Computed values

1. tetragonal Rb$_{2}$MnF$_{5}$Br in I4mm: hybrid DFT (HSE06) (remark: another spin order may be lower) M$_{tot}$ per f.u. 3.00 μB
2. AlMo(OH)6 in R3: r²SCAN+U+rVV10 M$_{tot}$ per f.u. 0.00 μB
3. RbClF in I4/mmm: DFT (r2SCAN) total spin moment 0.00 μB/formula unit
4. Sc32GeSb31 in Im-3m: DFT (r2SCAN) total magnetic moment 0.00 μB/formula unit
5. tetragonal CoPd$_{3}$ in I4/mmm: HISS magnetic moment 3.17 μB per formula unit
6. orthorhombic LiSc$_{3}$C$_{4}$ in Immm: DFT (r2SCAN) magnetic moment per formula unit 0.00 μB
7. Cu2NiWS5 in Ibam: HSE06+D3 total magnetic moment 0.00 μB per formula unit
8. rocksalt ytterbium phosphide: optB86b-vdW net moment per formula unit 0.00 μB
9. Hg3UO6 in R-3: DFT (r2SCAN) magnetic moment per formula unit 0.00 μB
10. orthorhombic Co$_{5}$Ga$_{3}$ in Cmmm: DFT (LDA) net magnetic moment 3.07 μB per formula unit
11. Ga2SbSe4 in P4/nnc: HSE06+D3 magnetic moment per formula unit 0.00 μB
12. monoclinic CsAsCl$_{4}$ in P2$_{1}$/c: DFT (r2SCAN) total magnetic moment 0.00 μB per formula unit